Calculated properties

formula & space group & case & theory & remark & result & expt. \\
\hline
Ni$_{2}$Cu$_{2}$Zn$_{7}$ & Imm2, orthorhombic & - & r²SCAN & - & atomic volume 12.8 Å³ per atom & - \\
β-lithium orthotantalate & C2/c, monoclinic & Li$_{\mathrm{i}}$ & r2SCAN with HSE06 band edges & - & (0/+) thermodynamic transition level above the valence band edge 4.98 eV; (0/+) thermodynamic transition level below the conduction band edge 1.24 eV & - \\
LaAgZn$_{2}$ & R3m, rhombohedral & - & PBEsol & - & ΔE$_{f}$ -0.22 eV atom⁻¹ & - \\
Hf2AuAl2 & C2/m & - & r²SCAN & - & ρλ product along the least favorable axis 29.6 ×10⁻¹⁶ Ω m² & - \\
GeSe(001) on top of NdGaO$_{3}$(100) & - & - & r2SCAN+rVV10 with HSE06 band edges & 4f levels left out & valence band offset ΔE$_{v}$ (positive if lower in NdGaO$_{3}$) 2.77 eV; conduction band offset ΔE$_{c}$ (positive if lower in NdGaO$_{3}$) -1.57 eV & - \\
La$_{3}$PdZn$_{2}$ & P4/mmm, tetragonal & - & r²SCAN & - & atomic volume 25.9 Å³ per atom & - \\
copper germanate & P-1, triclinic & - & r2SCAN+U & - & energy above the convex hull 39 meV/atom; mass per unit volume 5.41 g/cm^3 & CuGeO3 (Pmma): density 5.11 g/cm³ \\
LaCl$_{2}$I & R-3m, rhombohedral & - & HSE06+D3(BJ) & without LO-TO splitting & maximum zone-center phonon frequency (no LO-TO splitting) 270 1/cm & - \\